Computed values

## Tm2GeTe4 (P2, no. 3)
r²SCAN+rVV10 results
unit cell volume (21 atoms): 657.7 Å³

## ordered Zn0.2Hg0.8Se0.2Te0.8 (Imm2, no. 44)
r²SCAN results
unit cell volume: 657.7 Å³
number of atoms in the cell: 20

## Co8Fe5RuNi2 (Fmm2, no. 42)
SevenNet-l3i5 (machine-learned potential) results
unit cell volume (Z = 4): 708.0 Å³
volume per atom: 11.06 Å³

## TlLaTeSe (P3m1, no. 156)
r²SCAN results
unit cell volume: 143.5 Å³
number of formula units Z: 1

## LaAlO3 (Imma, no. 74)
SevenNet-0 (machine-learned potential) results
unit cell volume: 222.9 Å³
number of formula units Z: 4
volume per atom: 11.14 Å³

## Ag2GeO2 (C2/c, no. 15)
GGA-PBEsol results
unit cell volume: 300.6 Å³
number of atoms in the cell: 20

## BaSc4GeN3 (Cmcm, no. 63)
r²SCAN results
unit cell volume: 623.5 Å³
number of formula units Z: 4

## SnSi5Ge6 (P3m1)
PET-MAD-S 1.6 (machine-learned potential) results
unit cell volume: 270.4 Å³
number of formula units Z: 1

## CaCu2AgZn2 (P-3m1, no. 164)
HSE06 results
unit cell volume (6 atoms): 107.5 Å³

## ScTaN2 (R3m, no. 160)
r²SCAN results
unit cell volume (hexagonal axes): 130.7 Å³
number of formula units Z: 3

## BaNi3Se4 (P-1, no. 2)
r²SCAN results
unit cell volume (80 atoms): 1735 Å³

## VSi2 (Fddd, no. 70)
r²SCAN results
unit cell volume (Z = 8): 300.1 Å³
volume per atom: 12.50 Å³